Calculated properties

When interstitial Ta in beta-Si3N4 [P63/m] is calculated with hybrid DFT (HSE06), the zero-phonon line energy E_ZPL for capture of a hole by the defect with charge +1 is 3.10 eV, the E_rel (h⁺ capture at q = +1) is 0.65 eV, the mean phonon energy ħω for hole capture at q = +1 is 84 meV, the classical hole capture barrier (q = +1) is 2.32 eV, the luminescence band maximum for radiative capture of a hole by the defect with charge +1 is 2.45 eV and the full width at half maximum of the emission band at 300 K for hole capture at charge +1 is 0.57 eV.
When Sn on Ga's site in In2GaF5 [C2/c] is calculated with r²SCAN+rVV10 with HSE06 band edges, the zero-phonon line for electron capture in charge state 0 is 1.59 eV, the lattice reorganization energy λ (e⁻ capture, initial q = 0) is 1.05 eV, the average phonon energy ⟨ħω⟩ for electron trapping at a defect of charge 0 is 34 meV, the S (Huang–Rhys, lower bound) for e⁻ capture at q = 0 is 31.2 and the classical barrier for nonradiative electron capture in the 0 charge state is 0.07 eV.
We ran r²SCAN with HSE06 band edges on N on O's site in RbZn2(HPO4)(PO4) [P-1] (site 2i at 0.43 0.7 0.55) and found that its zero-phonon line energy E_ZPL for capture of a hole by the defect with charge -1 is 3.03 eV, its E_rel (h⁺ capture at q = -1) is 1.18 eV, its mean phonon energy ħω for hole capture at q = -1 is 114 meV, its classical hole capture barrier (q = -1) is 0.72 eV, its luminescence band maximum for radiative capture of a hole by the defect with charge -1 is 1.85 eV and its full width at half maximum of the emission band at 300 K for hole capture at charge -1 is 0.88 eV.
When Zn at an interstitial site (Zn_i) in h-boron nitride is calculated with r²SCAN+rVV10 with HSE06 band edges, the zero-phonon line for electron capture in charge state +1 is 2.77 eV, the lattice reorganization energy λ (e⁻ capture, initial q = +1) is 0.71 eV, the average phonon energy ⟨ħω⟩ for electron trapping at a defect of charge +1 is 72 meV, the S (Huang–Rhys, lower bound) for e⁻ capture at q = +1 is 9.9, the classical barrier for nonradiative electron capture in the +1 charge state is 1.51 eV and the peak emission energy Eem for electron capture at charge +1 (if radiative) is 2.07 eV.
When P vacancy in InAl2P3 [Cc] (site 4a at 0.14 0.09 0.39) is calculated with r²SCAN with HSE06 band edges, the zero-phonon line energy E_ZPL for capture of a hole by the defect with charge 0 is 1.43 eV, the E_rel (h⁺ capture at q = 0) is 0.39 eV, the mean phonon energy ħω for hole capture at q = 0 is 24 meV, the Huang–Rhys factor S (lower bound, hole capture, q = 0) is 16.6, the classical hole capture barrier (q = 0) is 0.69 eV and the luminescence band maximum for radiative capture of a hole by the defect with charge 0 is 1.04 eV.
When As on the Se site (As_Se) in Ta2Pt3Se8 [Pbam] (Wyckoff position 4g (0.03, 0.84, 0)) is calculated with r²SCAN with HSE06 band edges, the zero-phonon line energy E_ZPL for capture of a hole by the defect with charge -1 is 0.58 eV, the E_rel (h⁺ capture at q = -1) is 0.09 eV, the luminescence band maximum for radiative capture of a hole by the defect with charge -1 is 0.50 eV and the full width at half maximum of the emission band at 300 K for hole capture at charge -1 is 0.16 eV.
When Ni on the Sc site (Ni_Sc) in pyrochlore scandium pyrosilicate is calculated with r²SCAN with HSE06 band edges, the zero-phonon line for electron capture in charge state 0 is 4.32 eV, the lattice reorganization energy λ (e⁻ capture, initial q = 0) is 0.74 eV, the average phonon energy ⟨ħω⟩ for electron trapping at a defect of charge 0 is 79 meV, the S (Huang–Rhys, lower bound) for e⁻ capture at q = 0 is 9.4, the classical barrier for nonradiative electron capture in the 0 charge state is 4.32 eV and the peak emission energy Eem for electron capture at charge 0 (if radiative) is 3.58 eV.
We ran r²SCAN with HSE06 band edges on Co on the Mg site (Co_Mg) in spinel magnesium scandium selenide and found that its zero-phonon line energy E_ZPL for capture of a hole by the defect with charge -1 is 1.79 eV, its E_rel (h⁺ capture at q = -1) is 0.20 eV, its luminescence band maximum for radiative capture of a hole by the defect with charge -1 is 1.59 eV and its full width at half maximum of the emission band at 300 K for hole capture at charge -1 is 0.24 eV.
When S vacancy in SrCa5S6 [C2/m] (site 8j at 0.24 0.33 0.75) is calculated with r²SCAN with HSE06 band edges (remark: further charges may be stable), the zero-phonon line energy E_ZPL for capture of a hole by the defect with charge +1 is 1.74 eV and the mean phonon energy ħω for hole capture at q = +1 is 28 meV.
We ran r²SCAN with HSE06 band edges on Se on the P site (Se_P) in Ca3Si8P14 [P21/c] (site multiplicity 4, Wyckoff letter e, coordinates 0.41 0.1 0.29) and found that its zero-phonon line energy E_ZPL for capture of a hole by the defect with charge 0 is 1.04 eV, its E_rel (h⁺ capture at q = 0) is 0.61 eV, its mean phonon energy ħω for hole capture at q = 0 is 25 meV, its Huang–Rhys factor S (lower bound, hole capture, q = 0) is 24.9 and its classical hole capture barrier (q = 0) is 0.07 eV.
When a Sn antisite on the Bi site (Sn_Bi) in BiSnSbO6 [P-31c] is calculated with r²SCAN with HSE06 band edges (remark: further charges may be stable), the zero-phonon line energy E_ZPL for capture of a hole by the defect with charge -1 is 1.94 eV, the E_rel (h⁺ capture at q = -1) is 0.76 eV, the mean phonon energy ħω for hole capture at q = -1 is 61 meV, the Huang–Rhys factor S (lower bound, hole capture, q = -1) is 12.4, the classical hole capture barrier (q = -1) is 0.46 eV and the luminescence band maximum for radiative capture of a hole by the defect with charge -1 is 1.18 eV.
We ran r²SCAN with HSE06 band edges on a native O interstitial (O_i) in magnesium ditantalate [Pbcn] and found that its zero-phonon line for electron capture in charge state +1 is 4.21 eV, its lattice reorganization energy λ (e⁻ capture, initial q = +1) is 1.29 eV, its average phonon energy ⟨ħω⟩ for electron trapping at a defect of charge +1 is 73 meV, its S (Huang–Rhys, lower bound) for e⁻ capture at q = +1 is 17.6, its classical barrier for nonradiative electron capture in the +1 charge state is 1.65 eV and its peak emission energy Eem for electron capture at charge +1 (if radiative) is 2.92 eV.
We ran r²SCAN with HSE06 band edges on P on the N site (P_N) in lithium azide [C2/m] (2d position, fractional coordinates 0, 0.5, 0.5) and found that its zero-phonon line energy E_ZPL for capture of a hole by the defect with charge -1 is 2.82 eV, its E_rel (h⁺ capture at q = -1) is 1.89 eV, its mean phonon energy ħω for hole capture at q = -1 is 72 meV, its Huang–Rhys factor S (lower bound, hole capture, q = -1) is 26.1, its classical hole capture barrier (q = -1) is 0.12 eV and its luminescence band maximum for radiative capture of a hole by the defect with charge -1 is 0.94 eV.
We ran r²SCAN with HSE06 band edges on H at an interstitial site (H_i) in ordered GaAs0.75P0.25 [P-43m] and found that its zero-phonon line for electron capture in charge state 0 is 0.93 eV and its lattice reorganization energy λ (e⁻ capture, initial q = 0) is 1.15 eV.
We ran r²SCAN with HSE06 band edges on F on the O site (F_O) in Ca3SbBO3 [P63/mmc] (remark: further charges may be stable) and found that its zero-phonon line energy E_ZPL for capture of a hole by the defect with charge -1 is 2.28 eV, its E_rel (h⁺ capture at q = -1) is 0.90 eV, its mean phonon energy ħω for hole capture at q = -1 is 68 meV, its Huang–Rhys factor S (lower bound, hole capture, q = -1) is 13.2, its classical hole capture barrier (q = -1) is 0.53 eV and its luminescence band maximum for radiative capture of a hole by the defect with charge -1 is 1.38 eV.
We ran r²SCAN with HSE06 band edges on Cl on the O site (Cl_O) in Lu3ScO6 [R-3] (on the 18f position with (x, y, z) = (0.03, 0.21, 0.4)) and found that its zero-phonon line energy E_ZPL for capture of a hole by the defect with charge 0 is 4.97 eV, its E_rel (h⁺ capture at q = 0) is 1.11 eV, its mean phonon energy ħω for hole capture at q = 0 is 51 meV, its Huang–Rhys factor S (lower bound, hole capture, q = 0) is 21.6, its classical hole capture barrier (q = 0) is 3.34 eV and its luminescence band maximum for radiative capture of a hole by the defect with charge 0 is 3.86 eV.